monoclinic ZrO2 (space group P21/c), Ca on Zr's site next to Sc on Zr's site; r2SCAN (remark: the host may rearrange around Ca_Zr–Sc_Zr(0); the host may rearrange around Ca_Zr(0)); complex binding energy (energy released on pairing) for Ca_Zr^× + Sc_Zr^× ⇌ (Ca_Zr–Sc_Zr)^×: 0.69 eV
m-HfO2, (Nb_Hf–N_O) defect complex; r2SCAN (remark: N_O–Nb_Hf(+6) may not be converged; N_O(+5) may not be converged); complex binding energy (energy released on pairing) for N_O^••••• + Nb_Hf^• ⇌ (N_O–Nb_Hf)^••••••: -0.96 eV